Computed values

According to HSE06@PBE, a sheet of TlGaSSe (P3m1) (2 layers) (remark: doubtful) has a surface electron affinity of 4.6 eV. At the HSEsol level, an orthorhombic NbAlO₄(010) slab (Pnc2, No. 30) (film 9.2 angstroms in thickness) shows a surface electron affinity of 4.2 eV. At the DFT-HSE06 level, a sheet of Ti₂N₂ClBr (constrained to the Zr₂N₂ClBr lattice) (remark: doubtful) shows an electron affinity of 5.6 eV. When ZrO2 (phase not stated) is measured, the surface electron affinity is 2.4 eV. At the LAK level, the (100) surface of ZrO2 (P42/nmc) (7.2 Å film) shows a surface electron affinity of 2.1 eV.